{"compound": "C6H4Cl2CuN2", "space_group": "P2_1/c", "method": "r2SCAN+rVV10", "electron effective mass m* [m_0]": 7.80}